{"compound": "Na-Sr-Pt compound Na20Sr6Pt3", "space_group": "P-3, trigonal", "method": "DFT-PBEsol", "volume of the unit cell [Å³]": 1070, "number of atoms in the cell": 29}
{"compound": "gallium tantalum oxide GaTaO4", "space_group": "F-43m, cubic", "method": "r2SCAN+D3(BJ)-ATM", "volume of the unit cell (Z = 4) [Å³]": 597.2}